Simulation summary

| Compound | Space group | Method | Remark | Result |
|---|---|---|---|---|
| SrBi2Te4 | R-3m | r2SCAN+rVV10 | - | unit cell volume (hexagonal axes) 753.7 Å³; number of formula units Z 3 |
| monoclinic cadmium metaniobate | C2/m | MS-PBEl | - | volume of the unit cell (18 atoms) 247.6 Å³ |
| orthorhombic Ba₃Al₂Si₂ | Immm | r2SCAN | - | unit cell volume 442.5 Å³; number of atoms in the cell 14 |
| monoclinic lutetium tantalate | P2/c | PBE | doubtful | cell volume 152.6 Å³; number of atoms in the cell 12; volume per atom 12.72 Å³ |
| pre-perovskite lead titanate | - | r2SCAN+U | - | volume of the unit cell 590.8 Å³; number of atoms in the cell 40 |
| tetragonal AlBP₂ | P4̄m2 | WC | - | unit cell volume 62.89 Å³; number of formula units Z 1 |
| Cs3NdSb2O6 | P-3m1 | r2SCAN | - | volume of the unit cell 277.8 Å³; number of atoms in the cell 12 |
| triclinic C₈H₈N₂O₃ | P1̄ | r2SCAN+rVV10 | - | volume of the conventional unit cell (42 atoms) 380.9 Å³ |
| cubic KSbN₂ | Fd3̄m | WC | - | unit cell volume (32 atoms) 698.4 Å³ |
| monoclinic CaMgCu₄Si₂Se₆Te₂ | Cm | r2SCAN | - | cell volume V (Z = 2) 760.6 Å³ |
| Ca2CoNpO6 | P21/c | r2SCAN+U | - | volume of the conventional unit cell 253.2 Å³; number of formula units Z 2 |
| hexagonal AgIn | P6/mmm | PBEsol | - | volume of the unit cell (6 atoms) 133.2 Å³ |
| monoclinic Pd₃AuCu | C2/c | EAM (force field) | - | unit cell volume (Z = 4) 293.3 Å³; volume per atom 14.66 Å³ |
| tetragonal PZT 75/25 | I4mm | r2SCAN | - | cell volume (40 atoms) 568.4 Å³ |
| rhombohedral LaCsSeTe | R3m | r2SCAN | - | cell volume (hexagonal axes) 480.2 Å³; number of formula units Z 3 |
| trigonal HfZrTiO₆ | P3m1 | PBE | - | unit cell volume (9 atoms) 94.57 Å³ |
| hexagonal Mo₃GaC₂ | P6̄m2 | r2SCAN | - | cell volume V 145.2 Å³; number of atoms in the cell 12; volume per atom 12.10 Å³ |
| TiNb2RuN4 | Pmm2 | r2SCAN+SOC | - | conventional cell volume (8 atoms) 86.71 Å³ |
| FeTl3 | P42/mnm | MACE-MPA-0 (machine-learned potential) | - | cell volume V (16 atoms) 407.2 Å³ |
| MgZrRh | P4/nmm | AM05 | - | volume of the conventional unit cell 107.4 Å³; number of formula units Z 2 |
| tetragonal Cd₄SSe₂Te | P4/mmm | MACE-MPA-0 (machine-learned potential) | - | cell volume (8 atoms) 196.3 Å³ |
| orthorhombic SrCaAg₂Cu₂Si₄ | C222 | LDA | - | cell volume V (20 atoms) 345.2 Å³; volume per atom 17.26 Å³ |
| orthorhombic CaRh₃Sn₆ | Cmcm | r2SCAN | - | cell volume (40 atoms) 900.8 Å³ |
| WOCl4 | I4 | r2SCAN+rVV10 | - | unit cell volume 277.2 Å³; number of formula units Z 2 |